| Compound | Symmetry | Case | Functional | Remark | Result |
|---|---|---|---|---|---|
| Cs2GeSe3 | C2/m, No. 12 | Sb_Se defect (site 1 of 3), 1 in every 18 substituted | DFT (PBEsol) | - | theoretical E_LUMO − E_HOMO 0.486 eV |
| ordered GaP0.125As0.875 | I-42m, No. 121 | Pb_Ga defect (next to 3 As and 1 P), 1 in every 16 substituted | optB88-vdW | - | theoretical E_LUMO − E_HOMO 0.000 eV |
| Rb2OsF2Br4 | C2/m, No. 12 | S_F defect, 1 in every 8 substituted | DFT (PBEsol) | - | theoretical E_LUMO − E_HOMO 0.000 eV |
| NaInSb | P1, No. 1 | - | DFT (r2SCAN) | - | theoretical E_LUMO − E_HOMO 0.157 eV |
| La2Cd2PSbO2 | P4mm | neutral Cd-on-Sb antisite, 32-atom cell | hybrid DFT (HSE06) | - | theoretical E_LUMO − E_HOMO 0.000 eV |
| Rb2AgCoCl6 | Fm-3m, No. 225 | V_Ag⁰ defect, supercell size: 40 atoms | hybrid DFT (HSE06) | doubtful: the run may have ended in a false, metastable or unconverged electronic or spin state | theoretical E_LUMO − E_HOMO 0.000 eV; net μ_spin per cell 11 μB; largest atomic spin magnetic moment 3.013 μB |